First-principles data

La₃Sn₇ in Cmmm by PBEsol with spin–orbit coupling => T_c using a Morel–Anderson pseudopotential μ* of 0.10 2.7 K, T_c using a Morel–Anderson pseudopotential μ* of 0.16 1.2 K
zinc blende boron nitride, hydrogen-oxygen pair (Hᵢ–O_N) by DFT-HSE06 => (0/+2) level relative to the valence band maximum 2.47 eV, (0/+2) level's depth below the conduction band minimum 3.33 eV
BaRhPuO₆ in P3̄1c by DFT-HSE06 => calculated minimum direct energy gap 1.86 eV
KNaTiO₃ in C2/c by DFT-r2SCAN => K_0 67 GPa
LiTl₂TiCl₆ in P3̄m1 by MS-PBEl => maximum local spin moment 0.887 μ_B
Y₃Mg₃CuAgZn in P6̄ by DFT-r2SCAN (remark: metallic, and in good metals electrons carry most of the heat) => Pugh's ratio B/G 2.31, longitudinal elastic wave velocity (v_l) 4.53 km/s, speed of sound (transverse waves) 2.37 km/s, average elastic wave velocity v_m 2.65 km/s, characteristic Debye temperature Θ 280 K, minimal lattice thermal conductivity (k_min) 0.65 W m-1 K-1
CdZnTe₂ in R3m, substitutional holmium impurity at the cadmium site, at the allowed chemical potentials that minimize its formation energy by r2SCAN+rVV10 with HSE06 band edges => ΔE_f(q = +1) with the Fermi energy at the VBM 0.33 eV, ΔE_f(q = 0) with the Fermi energy at the VBM 2.00 eV, ΔE_f(q = -1) with the Fermi energy at the VBM 3.80 eV
Ag2MgGeSe2Te2 in C2 by DFT-r2SCAN => calculated smallest valence-to-conduction band gap at the same k-point 0.491 eV